Al8GaIn3Y4 (space group I4/mmm, #139) by HSE → volume of the unit cell (32 atoms) 654.2 Å³, volume per atom 20.44 Å³